Simulation summary

When hexagonal W$_{2}$RuN (P$\bar{6}$m2, #187) is calculated with HSEsol, the lowest optical phonon frequency at Γ (imaginary shown as negative) is 107.7 cm^-1.
We ran r2SCAN on HfPtCuZn (F-43m) (on the lattice of TaPtCuZn) and found that its lowest optical phonon frequency at Γ (imaginary shown as negative) is 116.7 cm^-1.
We ran r2SCAN on tetragonal SrBaSi (P4$_{2}$/mmc, #131) and found that its lowest optical phonon frequency at Γ (imaginary shown as negative) is 32.67 cm^-1.
We ran r2SCAN on tetragonal Ca$_{2}$H$_{2}$BrI (P4mm, #99) and found that its lowest optical phonon frequency at Γ (imaginary shown as negative) is 64.14 cm^-1, its average ε$_{∞}$ is 3.819, its static refractive index n(0) averaged over directions is 1.954 and its n$_{e}$ − n$_{o}$ is -0.068.
When rhombohedral Mg$_{6}$ZnSe$_{3}$Te$_{4}$ (R3m, #160) is calculated with PET-MAD-S 1.6 (machine-learned potential), the lowest optical phonon frequency at Γ (imaginary shown as negative) is 21.36 cm^-1.
When orthorhombic BaIn$_{2}$ (Imma, #74) (+0.75% (001) biaxial strain) is calculated with HSE06, the lowest optical phonon frequency at Γ (imaginary shown as negative) is 61.14 cm^-1.
When tetragonal Ir$_{2}$CoNiAl$_{4}$ (P4mm, #99) is calculated with PBEsol, the lowest optical phonon frequency at Γ (imaginary shown as negative) is 89.87 cm^-1.
We ran MACE-MPA-0 (machine-learned potential) on tetragonal Hg$_{5}$S$_{3}$Te$_{2}$ (I$\bar{4}$m2, #119) and found that its lowest optical phonon frequency at Γ (imaginary shown as negative) is 19.45 cm^-1.
We ran PBEsol on BSi2As (I-42d) (at 3 GPa) and found that its lowest optical phonon frequency at Γ (imaginary shown as negative) is 141.6 cm^-1.
We ran PBEsol on tetragonal CaZn$_{2}$GaSi (I4mm, #107) (in the SrZn$_{2}$GaSi lattice) and found that its lowest optical phonon frequency at Γ (imaginary shown as negative) is 69.24 cm^-1.
We ran r2SCAN on tetragonal Zn$_{2}$SSe (P$\bar{4}$m2, #115) (+1.6% (001) biaxial strain) and found that its lowest optical phonon frequency at Γ (imaginary shown as negative) is 65.72 cm^-1, its average ε$_{∞}$ is 5.932, its static refractive index n(0) averaged over directions is 2.436 and its n$_{e}$ − n$_{o}$ is -0.032.
When trigonal Ba$_{3}$Mg$_{2}$Cu$_{2}$Bi$_{4}$ (P$\bar{3}$m1, #164) is calculated with vdW-DF3-opt2, the lowest optical phonon frequency at Γ (imaginary shown as negative) is 32.37 cm^-1.
We ran MACE-MPA-0 (machine-learned potential) on monoclinic Pt$_{3}$Ag$_{2}$Cu$_{2}$ (C2/m, #12) and found that its lowest optical phonon frequency at Γ (imaginary shown as negative) is 57.49 cm^-1.
When Cr2InB2 (Cmmm) (+4.5% uniaxial strain along [010]) is calculated with r2SCAN, the lowest optical phonon frequency at Γ (imaginary shown as negative) is 96.88 cm^-1.
When hexagonal Zr$_{2}$N$_{2}$Se (P6$_{3}$/mmc, #194) (at 12 GPa) is calculated with r2SCAN, the lowest optical phonon frequency at Γ (imaginary shown as negative) is 85.85 cm^-1.
When tetragonal CaPtSiGe$_{2}$ (I4mm, #107) (+2.4% (110) biaxial strain) is calculated with HSE06, the lowest optical phonon frequency at Γ (imaginary shown as negative) is 97.62 cm^-1.
When Cr3WSb8 (P422) (-2.4% biaxial strain in the (110) plane) is calculated with r2SCAN, the lowest optical phonon frequency at Γ (imaginary shown as negative) is 46.84 cm^-1.
We ran PBEsol on triclinic SrB$_{2}$SiS$_{6}$ (P1, #1) and found that its lowest optical phonon frequency at Γ (imaginary shown as negative) is 76.25 cm^-1, its average ε$_{∞}$ is 6.228 and its static refractive index n(0) averaged over directions is 2.496.
When monoclinic ZnInGaGeN$_{4}$ (Pm, #6) (in the ZnInGaSnN$_{4}$ lattice) is calculated with PBEsol, the lowest optical phonon frequency at Γ (imaginary shown as negative) is 105.8 cm^-1.
When orthorhombic BaSnZnSb$_{2}$ (Cmc2$_{1}$, #36) is calculated with PET-OMAD-S (machine-learned potential), the lowest optical phonon frequency at Γ (imaginary shown as negative) is 42.43 cm^-1.
We ran PET-OMat-S (machine-learned potential) on rhombohedral Ga$_{7}$P$_{3}$N$_{2}$Sb$_{2}$ (R3m, #160) and found that its lowest optical phonon frequency at Γ (imaginary shown as negative) is 10.18 cm^-1.
We ran HSE06 on sphalerite-type CdTe (under uniaxial strain of +1.6% in the [110] direction, other dimensions fixed) and found that its lowest optical phonon frequency at Γ (imaginary shown as negative) is 131.4 cm^-1.
We ran PBEsol on trigonal SrRh$_{2}$As$_{2}$ (P3$_{2}$21, #154) (in the SrRh$_{2}$P$_{2}$ lattice) and found that its lowest optical phonon frequency at Γ (imaginary shown as negative) is 82.64 cm^-1.
When MgZr2Si (P4/mmm) is calculated with SG4, the lowest optical phonon frequency at Γ (imaginary shown as negative) is 176.5 cm^-1.